Zr3Mn [P4/mmm] / PET-OMat-S (machine-learned potential) / unit cell volume (4 atoms): 78.29 Å³